{"formula": "Li2Te (111)/SnO2 (100) junction, lattice match 2", "xc": "r2SCAN+rVV10", "work of separation [J/m²]": 0.591, "shortest distance across [Å]": 1.88, "interface dipole [eV]": -1.61}
{"formula": "Mo2C (010)/triclinic HfZrO4 (101) [baddeleyite (-101)] junction", "xc": "r2SCAN+rVV10", "remark": "this method failed a lab check: work of separation", "work of separation [J/m²]": 2.26}